First-principles data

## La(OH)2F (space group P21/m)
DFT-r2SCAN results
calculated bandgap: 5.1 eV

## MgIn2GeN4 (space group Pmm2)
DFT-r2SCAN results
DOS near E_F (about ±0.2 eV): 0.025 states/eV per atom

## Pd5AuAl6 (space group Cmmm)
DFT-r2SCAN results
imaginary dielectric function ε_2 (interband only) at 0.5 eV: 18
imaginary dielectric function ε_2 (interband only) at 0.75 eV: 5.2
imaginary dielectric function ε_2 (interband only) at 1 eV: 2.4
imaginary dielectric function ε_2 (interband only) at 1.25 eV: 1.4
imaginary dielectric function ε_2 (interband only) at 1.5 eV: 1.1
imaginary dielectric function ε_2 (interband only) at 2 eV: 2.4

## Sr4Zn2AlSi5 (space group P-6m2)
DFT-r2SCAN results
ΔH_f: -0.5 eV per atom

## RbLiZnS2 (space group I-4m2)
DFT-r2SCAN results
Li–S nearest-neighbor distance: 2.39 angstrom
Zn–S nearest-neighbor distance: 2.39 angstrom
Rb–S nearest-neighbor distance: 3.50 angstrom

## 4H-ZnS (space group P63mc), interstitial H, in the growth that favours it most
r²SCAN with HSE06 band edges results
E_f(q = +1, E_F = E_VBM): 0.37 eV
E_f(q = -1, E_F = E_VBM): 4.70 eV

## Ta3VMn4 (space group P4/mmm)
DFT-r2SCAN results
ΔH_f: -0.1 eV per atom

## YAuGeS3 (space group Pnma)
DFT-r2SCAN results
specific heat c_v at 298 K: 0.306 J g⁻¹ K⁻¹

## C20H26N4 (space group P-1)
DFT-HSE06 results
calculated E_g^dir: 5.03 eV
calculated electronic band gap E_g with SOC included: 4.91 eV

## Ba3Cu4Sb4 (space group C2/m)
r²SCAN+rVV10 results
C44: 29.7 GPa
C55: 30.4 GPa
C66: 35.3 GPa
C15: 0.2 GPa
C25: 4.2 GPa
C35: 1.5 GPa

## ordered AlAs0.5Sb0.5 (space group C222)
PET-OMat-S (machine-learned potential) results
min. optical phonon freq. at Γ (imag. as negative): 70.76 cm-1
lattice thermal conductivity at 300 K, averaged over x, y and z: 28.18 W/(m·K)
mean κ_lat of the monoisotopic crystal at T = 300 K: 28.60 W/(m·K)

## NpPuS3 (space group Pnma)
DFT-r2SCAN results
absolute local spin moment on Np including SOC: 3.44 μB
absolute local spin moment on Pu including SOC: 4.61 μB
total m_s (with SOC): 8.72 μB per formula unit

## La4Sn3 (space group I-43d)
r²SCAN+rVV10 results
density: 6.45 g/cm³
E_hull (compound itself excluded from the hull): -20 meV per atom
cohesion energy: 4.84 eV per atom
D(E_F): 0.05 per eV per atom

## HfCoSi (space group Pnma), Sc substituting for Hf, 1 in 8
DFT-HSE06 results
DOS near E_F (about ±0.4 eV): 0.478 states/eV per atom

## Pm-3m Ba3SnO(110)/Fm-3m Li3Sb(110) interface
r²SCAN+rVV10 results
remark: this method failed a lab check: work of separation
work per unit area to separate the interface into two free surfaces: 0.527 J m-2

## Sr2ZrO3F2 (space group P4/nmm)
DFT-PBEsol results
min. optical phonon freq. at Γ (imag. as negative): -32.11 cm-1
⟨ε_∞⟩: 3.334
static refractive index n(0) averaged over directions: 1.826
n_e − n_o: -0.080

## Y2SiO5(001) (X2 oxyorthosilicate structure)/W(110) interface
r²SCAN+rVV10 results
vertical distance across the interface: 2.31 angstrom

## CaMgZnF6 (space group P-31c)
DFT-r2SCAN results
energy above hull (E_hull): 21 meV per atom
cohesion energy: 4.71 eV per atom
density: 3.54 g/cm³

## LaPd3B (space group Pm-3m), using the EuPd3B cell parameters
TASK results
DOS near E_F (about ±0.2 eV): 0.724 states/eV per atom

## Rb2TaI2Br4 (space group Fmmm)
r²SCAN+rVV10 results
occupied Br 4p band center relative to the valence band maximum: -3.60 eV

## Bi2ZnZrO6 (space group R3), Zr on Zn's site, in the growth that favours it most
r²SCAN with HSE06 band edges results
remark: further charges may be stable
E_f(q = +2, E_F = E_VBM): -4.74 eV
E_f(q = +1, E_F = E_VBM): -1.49 eV
E_f(q = 0, E_F = E_VBM): 1.55 eV

## PbCuScSe3 (space group Cmcm)
DFT-r2SCAN results
electron effective mass m_n* (density of states): 1.6 mₑ
conduction-band effective DOS at 300 K: 5.3e+19 cm⁻³
energy offset of the second conduction band from the first: 0.28 eV
effective mass (holes): 0.67 mₑ
valence band DOS mass: 0.94 mₑ
effective density of states in the valence band at 300 K: 2.3e+19 cm⁻³

## AgZnGa4 (space group P2/c)
DFT-r2SCAN results
imaginary dielectric function ε_2 (interband only) at 0.5 eV: 177
imaginary dielectric function ε_2 (interband only) at 0.75 eV: 104
imaginary dielectric function ε_2 (interband only) at 1 eV: 72
imaginary dielectric function ε_2 (interband only) at 1.25 eV: 51
imaginary dielectric function ε_2 (interband only) at 1.5 eV: 40
imaginary dielectric function ε_2 (interband only) at 2 eV: 30

## strontium magnesium fluoride (SrMgF4) (space group Cmc21), fluorine vacancy (V_F), Wyckoff position 4a (0, 0.47, 0.39)
r²SCAN with HSE06 band edges results
no-phonon line energy for hole trapping by the defect in charge state 0: 7.68 eV
structural relaxation energy after a defect of charge 0 captures a hole: 2.48 eV
average phonon energy for hole capture in charge state 0: 39 meV
lower limit of the Huang-Rhys parameter for hole capture at q = 0: 63.9
classical nonradiative hole-trapping barrier (defect charge 0 before capture): 2.71 eV
photoluminescence peak energy for radiative recombination of a valence-band hole with the defect in charge state 0: 5.19 eV